Computed values

r2SCAN with HSE06 band edges predicts that the point defect F_O in GeSe₂O₆ (P2₁/c, no. 14) (at (0.29, 0.71, 0.59), Wyckoff 4e, for the growth condition that minimizes the defect's E_f) has a formation energy with Fermi level in mid gap of 0.93 eV. r2SCAN+rVV10 with HSE06 band edges gives the point defect O_Sb in AlCdSbTe (R3m, no. 160) (growth conditions most conducive to defect formation) a formation energy with Fermi level in mid gap of 3.17 eV.